Computed values

Formula, Symmetry, Method, Result
RhRu, Pmma, r2SCAN, unit cell volume (Z = 2) 54.38 Å³
δ-TiN, -, LDA, unit cell volume (8 atoms) 72.70 Å³
ZrGe2, Fddd, PBEsol, unit cell volume 422.7 Å³; number of formula units Z 8
Nb2TaZr, Fm-3m, PBEsol, unit cell volume (16 atoms) 295.2 Å³
CoC2N2S2, C2/m, optB88-vdW+U, unit cell volume 227.2 Å³; number of atoms in the cell 14
InAlAg2Te4, I-4, PET-MAD-S 1.6 (machine-learned potential), unit cell volume 517.3 Å³; number of formula units Z 2
NbBiO4, I41/amd, MS0, unit cell volume 375.8 Å³; number of atoms in the cell 24; volume per atom 15.66 Å³
CdLiRbTe2, I-4m2, r2SCAN+rVV10, unit cell volume 317.3 Å³; number of formula units Z 2
AlLi2H5, P4/mmm, SevenNet-l3i5 (machine-learned potential), unit cell volume (8 atoms) 77.58 Å³; volume per atom 9.697 Å³
Al3Ga3As3SbP2, P31m, MACE-MPA-0+D3(BJ) (machine-learned potential), unit cell volume (12 atoms) 273.2 Å³
Ga2Ta5Si, I4/mcm, r2SCAN, unit cell volume 522.6 Å³; number of formula units Z 4
ScIn2N3, Imm2, r2SCAN, unit cell volume 182.3 Å³; number of formula units Z 2
B1 CdSe, -, PBEsol, unit cell volume 178.3 Å³; number of atoms in the cell 8; volume per atom 22.29 Å³
Ga2In3AsSb4, R3m, HSE06, "unit cell volume (hexagonal axes, 30 atoms) 938.3 Å³; volume per atom 31.28 Å³"
InTiHfN, P-3m1, r2SCAN, unit cell volume 124.6 Å³; number of atoms in the cell 8; volume per atom 15.58 Å³
RuBiBaO5, C2/c, r2SCAN, unit cell volume 469.8 Å³; number of atoms in the cell 32
InZn4Cu5, P4/mmm, PBEsol, unit cell volume (10 atoms) 131.1 Å³
HfTaIr6, Fm-3m, TM, unit cell volume 476.4 Å³; number of formula units Z 4
L12 SnMg3, -, PBEsol, unit cell volume (Z = 1) 87.81 Å³
Hg3ZnSeTe3, P4/mmm, PBEsol, unit cell volume (8 atoms) 201.3 Å³; volume per atom 25.16 Å³
Ni3Pd2CuSn2, Pm, r2SCAN, unit cell volume (Z = 1) 112.2 Å³
TiO2-OI, Pbca, r2SCAN, unit cell volume 230.2 Å³; number of formula units Z 8; volume per atom 9.590 Å³
Mg4Ag, I4/m, r2SCAN, unit cell volume 205.8 Å³; number of formula units Z 2
GaPd4Mn3, I4/mmm, r2SCAN, unit cell volume 235.4 Å³; number of atoms in the cell 16
WAs2Te2, P3m1, r2SCAN+rVV10, unit cell volume 129.8 Å³; number of formula units Z 1
Bi3SbI12, R3, PBE+D3(BJ), "unit cell volume (hexagonal axes, 48 atoms) 2004 Å³"
InSc2N3, P3m1, PET-OMat-S (machine-learned potential), unit cell volume 90.70 Å³; number of formula units Z 1
tetragonal garnet CaGeO3, -, r2SCAN, unit cell volume (160 atoms) 1938 Å³
SnIrMn, F-43m, vdW-DF2, unit cell volume 254.0 Å³; number of formula units Z 4
Na2Cd3(P2O7)2, P-1, r2SCAN, unit cell volume 282.7 Å³; number of formula units Z 1
Fe2Sr2As2N, C2/m, PET-OMat-S (machine-learned potential), unit cell volume 263.4 Å³; number of atoms in the cell 14; volume per atom 18.81 Å³
KBa3TaO6, R-3c, r2SCAN, unit cell volume (hexagonal axes) 1148 Å³; number of atoms in the cell 66